Computed values

At the r2SCAN level, Na₃Tl₃MgCl₈ in R3̄m, no. 166 shows a r2SCAN gap without SOC of 3.26 eV.

At the r2SCAN level, LaPtP in P6̄m2, no. 187 shows a La 5d projected DOS at the Fermi level (states/eV per La atom) of 0.66, a La 4f projected DOS at the Fermi level (states/eV per La atom) of 0.055, a Pt 5d projected DOS at the Fermi level (states/eV per Pt atom) of 0.087 and a P 3p projected DOS at the Fermi level (states/eV per P atom) of 0.15.

At the r²SCAN+rVV10 level, RbK6O2 in Ibam shows a shortest K–O distance of 2.55 Å and a shortest Rb–K distance of 4.80 Å.

According to r2SCAN, AcCdSbO in P4/nmm has a CBM effective mass of 0.23 m0.

According to HSE06 with spin-orbit coupling where it matters, averaged at 300 K, over all directions, SrPb₂SeS₂ in Immm, no. 71 (carriers: holes) has an average hole effective mass (HSE06) of 0.31 m0.

According to r²SCAN+U+rVV10, Cs₂RbTiCl₆ in C2/m, no. 12 has a magnitude of C_Q(Rb) of 1.61 MHz, a highest-frequency Rb NQR line of 0.826 MHz, an electric field gradient V_zz at Ti of 8.71 ×10²¹ V/m², a Ti quadrupolar asymmetry parameter η_Q of 0.17, a magnitude of C_Q(Ti) of 52.0 MHz and a highest-frequency Ti NQR line of 11.1 MHz.

At the PBE0 level, the magnesium–silicon complex (Mg_Hf–Si_Hf) in monoclinic HfO₂ (remark: the host may rearrange around Mg_Hf–Si_Hf(0)) shows an association energy for Mg_Hf× + Si_Hf× ⇌ (Mg_Hf-Si_Hf)× (positive means attraction) of 1.21 eV.

According to r2SCAN, HfZrBi in I4mm, no. 107 has a magnitude of C_Q(Zr) of 11.2 MHz, a highest-frequency Zr NQR line of 3.37 MHz, an electric field gradient V_zz at Bi of 21.1 ×10²¹ V/m², a Bi quadrupolar asymmetry parameter η_Q of 0.00, a magnitude of C_Q(Bi) of 215 MHz and a highest-frequency Bi NQR line of 35.8 MHz.

According to r²SCAN+U, BaAg₂PuCl₈ in P1̄, no. 2 has a J_s of 0.13 T.

According to HLE17, GaSiO₃ in P3̄1m, no. 162 (+1.5% shear strain between [1-100] and [0001]) has a CBM effective mass of 0.42 m0.

According to HSE06, LiCuS in F4̄3m, no. 216 has a calculated band-gap energy of 2.3 eV. Experiment gives LiCuS (phase not stated) an optical gap of 2.5 eV (forbidden direct transition assumed, sputtered film, optical transmission and reflection).

According to r2SCAN, the carbon–tungsten complex (C_S–W_Mo) in 2H-MoS₂ in P6₃/mmc, no. 194 has an association energy for C_S× + W_Mo× ⇌ (C_S-W_Mo)× (positive means attraction) of 0.03 eV and an association energy for C_S′ + W_Mo× ⇌ (C_S-W_Mo)′ (positive means attraction) of 0.02 eV.

According to GW (G0W0@r²SCAN), Sr₂CrTaO₆ in I4/m, no. 87 (remark: not the ground state) has a median ħω of optical transitions of 9.031 eV.

According to BEEF-vdW, TiAuAl in F4̄3m, no. 216 has a CBM effective mass of 0.63 m0.

At the r²SCAN with spin–orbit coupling level, holes in TeSeO4 in Cc shows a Seebeck coefficient (1e+18 cm⁻³ doping, 900 K) of 792 μV/K, a Seebeck coefficient (1e+19 cm⁻³ doping, 900 K) of 594 μV/K, a Seebeck coefficient (1e+20 cm⁻³ doping, 900 K) of 395 μV/K and a Seebeck coefficient (1e+21 cm⁻³ doping, 900 K) of 198 μV/K.

At the r2SCAN level, Pd4Cu3Bi in P4/mmm shows a C11 of 204 GPa, a C12 of 109 GPa, a C13 of 138 GPa, a C33 of 174 GPa, a C44 of 60.7 GPa and a C66 of 42.7 GPa.